First-principles data

- AgHf$_{4}$Ir [No. 123]: r²SCAN energy above hull 53 meV/atom, cohesive energy 6.31 eV/atom, states at Fermi level 0.51 per eV per atom, unenhanced Sommerfeld coefficient 7.20 mJ/(mol K²), density 14.3 g/cm³, formation energy with spin-orbit coupling -0.407 eV/atom
- As$_{2}$NbNi [No. 62]: PBEsol+DMFT at 600 K with a fixed double counting magnetic ions' share of the states at the poorer edge of the gap by DMFT, taken as 0 if there is no gap or a wide band sets it 0.00 %, electronic heat capacity coefficient by DMFT 4.08 mJ/(mol K²)
- CuS$_{4}$YZr [No. 74]: r²SCAN isochoric heat capacity (50 K) 40.6 J/(mol K), isochoric heat capacity (100 K) 95.2 J/(mol K), isochoric heat capacity (200 K) 144.9 J/(mol K), isochoric heat capacity (298 K) 159.6 J/(mol K), isochoric heat capacity (600 K) 170.8 J/(mol K), isochoric heat capacity (1000 K) 172.9 J/(mol K)
- CoSiZr (0 0 1) surface [No. 62], 10.6 Å thick: PBEsol+DMFT electronic heat capacity coefficient γ 9.327 mJ/(mol K²)
- Ba8Au2Zn [P1]: r²SCAN energy above hull 60 meV/atom, cohesive energy 2.54 eV/atom, states at Fermi level 0.92 per eV per atom, unenhanced Sommerfeld coefficient 23.9 mJ/(mol K²), density 4.86 g/cm³, formation energy with spin-orbit coupling -0.299 eV/atom
- Cu3Cr4S8 [R3m]: r²SCAN energy above hull 34 meV/atom, cohesive energy 4.08 eV/atom, states at Fermi level 0.35 per eV per atom, unenhanced Sommerfeld coefficient 12.3 mJ/(mol K²), density 4.26 g/cm³
- CoMo$_{7}$ [No. 166]: PBEsol+DMFT (remark: not the ground state) electronic heat capacity coefficient γ 74.120 mJ/(mol K²)
- RhSc$_{2}$Sn$_{6}$ [No. 65], temperature: 1100, phases: both: r²SCAN change of enthalpy from crystal to melt at 1100 K, by ab initio dynamics 153.0 kJ/mol, change of volume from crystal to melt at 1100 K, by ab initio dynamics 8.1 %, density of the melt at 1100 K, by ab initio dynamics 6.37 g/cm³, mean diffusion coefficient of the melt's atoms at 1100 K, by ab initio dynamics 1.5 10⁻⁵ cm²/s, density of states at the Fermi level of the melt at 1100 K, by ab initio dynamics 0.59 per eV and atom, volume of the crystal at 1100 K, by ab initio dynamics 24.24 Å³ per atom